DFT results

[DFT (r2SCAN)] YScZr₂N₄ in Imma, no. 74: elastic shear modulus = 163 GPa, modulus of elasticity in tension = 394 GPa, Poisson's ratio ν = 0.21, volumetric mass density = 6.20 g cm⁻³, bulk modulus −V(∂P/∂V) = 225 GPa, universal elastic anisotropy (AU) = 0.03
[DFT (r2SCAN)] Y5Te in Cm: electronic density of states at the Fermi level N(EF) = 0.66 per eV per atom
[DFT (PBEsol)] Sc₄HfRu in P4/mmm, no. 123: atomic volume = 21.0 Å³/atom
[HSE06 + SOC] copper tungsten selenide (Cu₂WSe₄) in P4̄2m, no. 111, holes: (PF/τ)_max (300 K, abs(S) ≥ 100 μV/K) = 15 ×10¹⁰ W/(m K² s)
[DFT (r2SCAN)] Ti₄O(001) surface in Pmmm, no. 47, terminated by half a layer of Ti₂O, with 2 Ti beneath: half the trace of the surface stress tensor (tensile positive) = 0.7 N/m
[hybrid DFT (HSE06)] CdPbO3 in R-3: CBM effective mass = 0.16 mₑ
[DFT (r2SCAN)] Nb₄Fe₅Ni₂Si(001) surface in C2/m, no. 12: surface energy = 2.41 J m-2
[hybrid DFT (HSE06)] B1 indium monophosphide, pressurized to 1 GPa: N(E) within ~0.2 eV of EF = 0.411 states/eV per atom, ⟨vF⟩ = 8.273 10⁵ m/s
[HISS] InAl2N3 in P3m1, +2.25% biaxial strain in the (10-10) plane: theoretical E_gap = 2.58 eV
[DFT (r2SCAN)] magnesium monoxide (MgO) in P6₃/mmc, no. 194: second-order elastic constant C11 = 354 GPa, second-order elastic constant C12 = 81.8 GPa, second-order elastic constant C13 = 54.4 GPa, second-order elastic constant C33 = 397 GPa, second-order elastic constant C44 = 62.2 GPa
[DFT (r2SCAN)] PdTiO₄ in I4₁md, no. 109: Pugh's ratio B/G = 2.75, longitudinal sound velocity = 7.69 km/s, vt = 3.81 km/s, average sound velocity = 4.27 km/s, ΘD = 580 K, κL,min = 1.8 W/m·K
[r2SCAN+rVV10] Rb₃CeAc₂Te₆ in C2/m, no. 12: first-neighbor distance r(Ce–Te) = 3.24 Å, first-neighbor distance r(Ac–Te) = 3.33 Å, first-neighbor distance r(Rb–Te) = 3.64 Å
[SevenNet-0 (machine-learned potential)] Na3SmBr6 in R-3: VRH shear modulus G = 6.77 GPa, VRH-averaged elastic modulus E = 17.77 GPa, elastic stiffness c11 = 22.09 GPa, elastic stiffness c12 = 10.13 GPa, elastic stiffness c13 = 13.10 GPa, elastic stiffness c33 = 28.25 GPa
[hybrid DFT (HSE06)] Li₄RuH₆ in R3̄c, no. 167: theoretical Eg^dir = 3.86 eV, theoretical band-gap energy (incl. SOC) = 3.78 eV
[DFT (r2SCAN)] MgZr₄Rh in P4/mmm, no. 123: Tc using a Morel–Anderson pseudopotential μ* of 0.10 = 1.0 K, Tc using a Morel–Anderson pseudopotential μ* of 0.16 = 0.23 K
[DFT (r2SCAN)] Zr₄Al₁₁Si in Pmmm, no. 47: K0 = 112 GPa
[DFT (r2SCAN)] terbium oxide telluride (Tb₂O₂Te) in I4/mmm, no. 139: Pugh's ratio B/G = 2.00, longitudinal sound velocity = 4.21 km/s, vt = 2.31 km/s, average sound velocity = 2.57 km/s, ΘD = 285 K, κL,min = 0.68 W/m·K
[r2SCAN+U] Ca2V3O8 in C2/m, (110) surface, ending in O over O and CaV: surface relaxation Δz of the outer O atoms (relative to the slab center, outward positive) = -0.05 Å
[DFT (r2SCAN)] ordered Zr₀.₅Ti₀.₅Cu in P4/mmm, no. 123: absorptive part of the interband relative permittivity at 3 eV = 11, absorptive part of the interband relative permittivity at 5 eV = 9.6
[r2SCAN+rVV10] CdZn4Te4S in Imm2, neutral S vacancy, S-rich: formation energy = 3.37 eV
[DFT (r2SCAN)] Cr2(CN2)3 in R-3c: avg. Bader charge (Cr) = 1.78 e, avg. Bader charge (C) = 1.82 e, avg. Bader charge (N) = -1.50 e
[hybrid DFT (HSE06)] AlGeTe₃ in R3̄, no. 148: theoretical E_gap = 1.70 eV
[r2SCAN+rVV10] Fe₃Te₂ in Ibam, no. 72: heat of formation = -0.01 eV atom⁻¹
[DFT (r2SCAN)] Co₂Cu in Immm, no. 71: volumetric mass density = 9.16 g cm⁻³, energy above the convex hull of competing phases = 119 meV per atom, energy of cohesion = 4.31 eV atom⁻¹, density of states at the Fermi level = 0.61 per eV per atom
[r2SCAN+rVV10] Mn₃RuGaSb₅ in P6₃mc, no. 186: atomic volume = 22.6 Å³/atom
[r2SCAN+rVV10] Ag(110)–Bi₂Te₃ monolayer interface: energy per unit area to separate the interface into unrelaxed slabs = 0.848 J m-2, interlayer distance = 2.37 Å, WF of the contact = 4.18 eV
[DFT (r2SCAN)] CoAlSi in P2₁/m, no. 11: absorptive part of the interband relative permittivity at 0.5 eV = 37, absorptive part of the interband relative permittivity at 0.75 eV = 23, absorptive part of the interband relative permittivity at 1 eV = 23, absorptive part of the interband relative permittivity at 1.25 eV = 20, absorptive part of the interband relative permittivity at 1.5 eV = 14, absorptive part of the interband relative permittivity at 2 eV = 12
[r2SCAN+rVV10] Al(111)/hexagonal La(0001) interface: work of separation (WoS) = 2.03 J m-2, shortest distance across the interface = 2.93 Å, contact potential Vc = 0.753 eV
[DFT (r2SCAN)] ZnHg₂SeTe₂ in P3m1, no. 156: lowest ω_opt(Γ) (< 0 if imaginary) = 20.08 cm-1, Tr(κL)/3 at room temperature = 1.041 W/m·K, c-axis lattice thermal conductivity at room temperature = 0.853 W/m·K, Tr(κL)/3 at room temperature with zero isotopic mass variance = 1.046 W/m·K
[hybrid DFT (HSE06)] KAtF₂ in R3̄m, no. 166: theoretical Eg^dir = 2.36 eV, theoretical band-gap energy (incl. SOC) = 1.71 eV, theoretical minimum direct band gap with spin-orbit coupling = 1.74 eV
[DFT (r2SCAN)] NdNiSn in Pnma, no. 62: Eliashberg coupling constant λ = 0.53, share of the total EPC constant due to the three lowest-frequency phonon branches = 18 %, superconducting critical temperature Tc in the absence of 4f moments = 1.1 K, anisotropic-gap critical temperature with the 4f electrons treated as non-magnetic = 1.2 K, superconducting transition temperature from the McMillan equation without 4f moments = 1.3 K, Tc (Allen-Dynes, no 4f moments) = 1.3 K
[PBEsol+U+SOC] EuNiSi₂(001) surface in Cmcm, no. 63, 4.0 Å slab (remark: not the ground state): net magnetic moment μ = 1.83 μB per atom